[DFT-r2SCAN] Hf2Ir2Co2InGa in P-4m2, P-4m2 order with 67% unlike pairs (remark: doubtful: it includes the strain energy of another functional's geometry): energy difference ΔE with respect to the P4̄m2 arrangement having 100% dissimilar-atom pairs = 153.1 meV atom⁻¹